Calculations on Co2CuRu2 [Cm, monoclinic] with PBEsol+DMFT yield a Sommerfeld coefficient γ of 27.525 mJ/(mol K²).
With r2SCAN meta-GGA, we obtain for CuSn with 5/10 of the Sn sublattice occupied by In a volume change relative to the constituent elements of -3.66 %, an enthalpy of formation of -0.0353 eV/atom and a formation energy relative to competing phases of 0.0041 eV/atom.
With r2SCAN meta-GGA, we obtain for BaRh2Zn2 [I4/mmm] a ΔE_hull of 99 meV/atom, an E_coh per atom of 3.49 eV per atom, a density of states at the Fermi level of 0.35 per eV per atom, a γ_band of 4.10 mJ/(mol K²) and a density of 7.74 g/cm3.
Calculations on AgMoCl6 [R-3, rhombohedral] with PBEsol+DMFT yield a Sommerfeld coefficient γ of 39.600 mJ/(mol K²).
With r2SCAN meta-GGA, we obtain for V2Pt9Al [P4/mmm] a ΔE_hull of 3 meV/atom, an E_coh per atom of 5.94 eV per atom, a density of states at the Fermi level of 0.61 per eV per atom, a γ_band of 17.2 mJ/(mol K²), a density of 17.65 g/cm3 and a ΔEf with SOC of -0.579 eV per atom.
With PBEsol+DMFT, we obtain for CoY3Te [P21/m, monoclinic] a Sommerfeld coefficient γ of 7.785 mJ/(mol K²).
Calculations on AgBaSF [P4/nmm, tetragonal] with r2SCAN meta-GGA yield a CV at 50 K of 38.4 J/(mol K), a CV at 100 K of 68.4 J/(mol K), a CV at 200 K of 89.2 J/(mol K), a CV at 298 K of 94.8 J/(mol K), a CV at 600 K of 98.4 J/(mol K) and a CV at 1000 K of 99.2 J/(mol K).
With r2SCAN meta-GGA, we obtain for Ba2Gd(BO3)2Cl [P21/m] an entropy of lattice vibrations at 50 K of 34 J/(mol K), an entropy of lattice vibrations at 100 K of 100 J/(mol K), an entropy of lattice vibrations at 200 K of 208 J/(mol K), an entropy of lattice vibrations at 298 K of 288 J/(mol K), an entropy of lattice vibrations at 600 K of 457 J/(mol K) and an entropy of lattice vibrations at 1000 K of 599 J/(mol K).
Calculations on SrNiCuSi [P63mc] with r2SCAN meta-GGA yield a ΔE_hull of 3 meV/atom, an E_coh per atom of 4.17 eV per atom, a density of states at the Fermi level of 0.40 per eV per atom, a γ_band of 3.76 mJ/(mol K²) and a density of 5.23 g/cm3.
Calculations on In3Co4Ge [Pmmm, orthorhombic] with PBEsol+DMFT yield a Sommerfeld coefficient γ of 51.392 mJ/(mol K²).
With r2SCAN+U+rVV10, we obtain for VK3Br6 [R-3c, rhombohedral] an entropy of lattice vibrations at 50 K of 82 J/(mol K), an entropy of lattice vibrations at 100 K of 196 J/(mol K), an entropy of lattice vibrations at 200 K of 348 J/(mol K), an entropy of lattice vibrations at 298 K of 443 J/(mol K), an entropy of lattice vibrations at 600 K of 614 J/(mol K) and an entropy of lattice vibrations at 1000 K of 741 J/(mol K).
Calculations on Al3FeMn2 [P4/mmm, tetragonal] with r2SCAN meta-GGA yield a ΔE_hull of 17 meV/atom, an E_coh per atom of 3.93 eV per atom, a density of states at the Fermi level of 0.48 per eV per atom, a γ_band of 6.78 mJ/(mol K²) and a density of 5.15 g/cm3.
With r2SCAN+rVV10, we obtain for GdGaI [P-3m1] a ΔE_hull of 0.0 meV/atom, an E_coh per atom of 4.13 eV per atom, a density of states at the Fermi level of 0.11 per eV per atom, a γ_band of 0.78 mJ/(mol K²), a density of 6.72 g/cm3 and a ΔEf with SOC of -1.197 eV per atom.
Calculations on MgZrRuIr [F-43m] with r2SCAN meta-GGA yield a ΔE_hull of 23 meV/atom, an E_coh per atom of 5.82 eV per atom, a density of states at the Fermi level of 0.60 per eV per atom, a γ_band of 5.60 mJ/(mol K²), a density of 10.53 g/cm3 and a ΔEf with SOC of -0.603 eV per atom.
Calculations on a-Co-Ta (18 at.% Ta, balance Co) with r2SCAN meta-GGA (remark: a learned potential made the glass; some cells are partly ordered) yield a vibrational entropy at 300 K of 3.80 k_B per atom and a zero-point energy of 34.2 meV/atom.
Calculations on AuPd3 [I4/mmm, tetragonal] ((100) plane strained biaxially by -2.25%, remaining dimensions unchanged) with PBEsol+DMFT yield a Sommerfeld coefficient γ of 15.400 mJ/(mol K²).
Measurements on FePO4(H2O)2 (phase not stated) find a standard entropy of 40.93 cal/(mol K) (298 K). With r2SCAN+U, we obtain for phosphosiderite (FePO4·2H2O) an entropy of lattice vibrations at 50 K of 8 J/(mol K), an entropy of lattice vibrations at 100 K of 34 J/(mol K), an entropy of lattice vibrations at 200 K of 95 J/(mol K), an entropy of lattice vibrations at 298 K of 151 J/(mol K), an entropy of lattice vibrations at 600 K of 288 J/(mol K) and an entropy of lattice vibrations at 1000 K of 409 J/(mol K).
Calculations on cubic Laves phase Mo2Hf with r2SCAN meta-GGA yield a CV at 50 K of 19.2 J/(mol K), a CV at 100 K of 47.1 J/(mol K), a CV at 200 K of 65.7 J/(mol K), a CV at 298 K of 70.5 J/(mol K), a CV at 600 K of 73.8 J/(mol K) and a CV at 1000 K of 74.4 J/(mol K).
Calculations on MnCe2N3 [Immm, orthorhombic] with r2SCAN meta-GGA yield an entropy of lattice vibrations at 50 K of 7.2 J/(mol K), an entropy of lattice vibrations at 100 K of 31.8 J/(mol K), an entropy of lattice vibrations at 200 K of 87.6 J/(mol K), an entropy of lattice vibrations at 298 K of 133.8 J/(mol K), an entropy of lattice vibrations at 600 K of 227.4 J/(mol K) and an entropy of lattice vibrations at 1000 K of 301.8 J/(mol K).
With r2SCAN meta-GGA, we obtain for ZnIn2 [I4/mcm] a ΔE_hull of 38 meV/atom, an E_coh per atom of 2.06 eV per atom, a density of states at the Fermi level of 0.37 per eV per atom, a γ_band of 2.64 mJ/(mol K²) and a density of 7.39 g/cm3.
With ab initio molecular dynamics (r2SCAN, at a learned potential's melting point), we obtain for ZrMoN [P4/nmm] (temperature: melting, phases: both) an AIMD enthalpy change on melting of 205.8 kJ/mol, an AIMD relative volume change upon melting of 14.1 %, an AIMD liquid density at the calculated melting point of 6.66 g/cm3, an electronic DOS at EF of the melt from ab initio molecular dynamics at the calculated melting temperature of 0.69 per eV and atom and an AIMD crystal volume at the calculated melting temperature of 14.67 Å³ per atom.
Calculations on Ti2Fe2Ir2SnAl [P-4m2] (-3% uniaxial strain along [110]) with PBEsol+DMFT yield a Sommerfeld coefficient γ of 22.288 mJ/(mol K²).
With r2SCAN+rVV10, we obtain for AgSb6Te10 [R-3m, rhombohedral] a ΔE_hull of 0.0 meV/atom, an E_coh per atom of 2.77 eV per atom, a density of states at the Fermi level of 0.27 per eV per atom, a γ_band of 11.1 mJ/(mol K²), a density of 6.53 g/cm3 and a ΔEf with SOC of -0.116 eV per atom.
Calculations on Sn2In3RhSc3 [P-62m, hexagonal] with r2SCAN meta-GGA yield a ΔE_hull of 30 meV/atom, an E_coh per atom of 4.07 eV per atom, a density of states at the Fermi level of 0.33 per eV per atom, a γ_band of 7.11 mJ/(mol K²), a density of 6.90 g/cm3 and a ΔEf with SOC of -0.604 eV per atom.